Calculated properties

In₃AlP₃Sb (R3m) by r2SCAN meta-GGA => unit cell volume (hexagonal axes) 634.7 Å³, number of atoms in the cell 24, volume per atom 26.45 Å³